We ran GW (G0W0@r²SCAN) on MnCrO4 in Cmcm and found that its energy separation between the spin-up and spin-down valence band maxima is 2.53 eV, its quasiparticle weight at the valence band maximum is 0.67 and its quasiparticle renormalization factor Z at the CBM is 0.65.